Computed values

| Crystal | Symmetry | Functional | Distance to the next valence band of its spin [eV] |
|---|---|---|---|
| MgNi3P4O14 | P2_1/c | r2SCAN+U | 0.00 |
| GdSiO4H | P2_1/c | r2SCAN meta-GGA | 0.00 |
| Cu6OF11 | P1 | r2SCAN meta-GGA | 0.04 |
| Ba3MgRuIrO9 | P-3m1 | r2SCAN meta-GGA | 0.00 |
| TlNiGaO4 | Imma | r2SCAN+U | 0.00 |
| K2CuP2O7 | Pnma | r2SCAN meta-GGA | 0.00 |
| NpOBr4 | I4/m | r2SCAN+rVV10 | 0.09 |
| CrGaSbO6 | P4_2nm | r2SCAN+U | 0.02 |
| Ni2Gd2O5 | P4/mmm | r2SCAN+U | 0.01 |
| Pt3CuNa4O8 | C2/m | r2SCAN meta-GGA | 0.01 |
| Pu2SrCs3O9 | Cm | r2SCAN meta-GGA | 0.75 |
| Np3Cs4Si4O17 | C2/m | r2SCAN meta-GGA | 0.04 |